First-principles data

Sc5AsSe4 (Immm) by DFT (r2SCAN) -> r2SCAN square-wire resistivity ρ (w = 8 nm, T = 300 K, any SOC correction included) 46.1 μΩ-cm, Drude relaxation time at 300 K (r2SCAN, with any spin-orbit correction) 4.8 fs, phonon contribution to the resistivity at 77 K from Ziman's formula with the r2SCAN functional and any spin-orbit coupling (SOC) correction 6.43 μΩ-cm, plasma frequency (r2SCAN, with any SOC correction) 5.21 eV, temperature coefficient of resistivity (TCR) due to electron-phonon scattering at 300 K 0.355 % per K, r2SCAN electrical resistivity anisotropy ratio (max/min, including any SOC correction) 1.09
MnP-type NiSi (Pnma), spin-orbit: if heavy by DFT (r2SCAN) -> r2SCAN square-wire resistivity ρ (w = 8 nm, T = 300 K, any SOC correction included) 17.0 μΩ-cm